Calculated properties

DFT-r2SCAN run on monoclinic K2SnHfTeSe3 [No. 6] finished: conventional cell volume (8 atoms) = 239.7 Å³, volume per atom = 29.96 Å³